Computed values

Ca2SnO4 (Imma), at 300 K; r2SCAN; phonon frequency below which 50% of the heat is carried for a grain size of 100 nm 87 cm⁻¹; phonon frequency below which 90% of the heat is carried for a grain size of 100 nm 248 cm⁻¹
Cu$_{3}$(SeO$_{3}$)$_{2}$Cl$_{2}$ (P-1); r2SCAN shifted to the HSE06 gap; direct absorption onset at α = 1 μm⁻¹ 3.27 eV; theoretical absorption threshold measured from the band-gap energy 0.14 eV; direct absorption onset at α = 10 μm⁻¹ 3.41 eV; absorption coefficient at 589 nm from direct transitions 0.00 per μm; photovoltaic efficiency limit of a 0.5 μm film from direct optical transitions 2.5 %
Fe7Sn (Im-3m); r2SCAN; largest atom-resolved magnetic moment 2.85 μ_B; magnetisation μ$_{0M}$ 2.08 T; abs(P(E$_{F}$)) 21 %; ferromagnetic stabilization energy relative to the lowest competing magnetic order 156 meV per magnetic atom
Rb2NpNb3O12 (R-3m); r2SCAN; volume per atom 16.5 Å3/atom